First-principles data

formula & symmetry & theory & remark & result \\
\hline
KSn$_{4}$S$_{8}$ & C2/m, no. 12 & r2SCAN+rVV10 & - & ΔH$_{f}$ -0.51 eV/atom \\
Ca$_{2}$OClF & C2/m, no. 12 & DFT (r2SCAN) & - & hole effective mass along b 5.7 m_0; effective mass of holes at 6° to the a-axis 22 m_0 \\
Ba$_{3}$As$_{3}$P$_{3}$N$_{8}$O$_{6}$ & P1, no. 1 & DFT (r2SCAN) & doubtful & direction-averaged hole mass m$_{h}$ (harmonic mean) 1.760 m_0 \\
K$_{3}$Ni$_{2}$SbO$_{6}$ & C2/m, no. 12 & r2SCAN+U & - & ρ 4.89 g/cm3; energy above the convex hull of competing phases 8 meV per atom \\